DFT results

Q: What does DFT (r2SCAN) give for BaLa2In2O7 (P42/mnm)?
A: The electron Fröhlich parameter αe is 1.92, the e⁻ polaron binding energy is 112 meV, the electron effective mass including polaronic renormalisation is 0.61 m0 and the mean longitudinal optical phonon energy is 57 meV.

Q: What does r²SCAN+U give for 2H-AgCoO2 (P63/mmc) (at 300 K)?
A: The intragrain lattice thermal conductivity along a for a grain size of 100 nm is 53 W/mK, the phonon thermal conductivity in the b direction inside one 100 nm grain is 53 W/mK and the c-axis κph within one 100 nm crystallite is 20 W/mK.

Q: What does DFT (r2SCAN) give for the (10-10) surface of HfMn2 (P63/mmc) (ending in Mn over 2 Hf)?
A: The tensile surface stress τ averaged over in-plane directions is -0.1 N/m.

Q: What does r²SCAN+rVV10 give for In2GeSe (I-42d)?
A: The volume is 29.2 A^3/atom.

Q: What does r²SCAN+rVV10 give for In2BiSe (I41/amd)?
A: The ρλ product along the least favorable axis is 23.9 ×10⁻¹⁶ Ω m².

Q: What does DFT (r2SCAN) give for Cu2Ge(PO4)2(OH)2·4H2O (P21/c)?
A: The magnetic moment is 0.00 Bohr magnetons per atom.

Task: estimate the DFT (r2SCAN) result for Y2Ag5F12 (C2/m).
Answer: hole effective mass along [010] 44 m0 and mh at 14° to [100] 49 m0

Task: estimate the DFT (r2SCAN) result for Mn2CoAl (F-43m).
Answer: G 93 GPa and Young modulus 215 GPa